InTaVO6 (C2/c) by r²SCAN+U => electron density of states mass 2.8 m_e, effective density of conduction states at 300 K 1.2e+20 per cm³, distance to the next conduction band of its spin 0.08 eV, distance to the conduction bottom of the other spin 0.62 eV, hole mass 11 m_e, hole density of states mass 13 m_e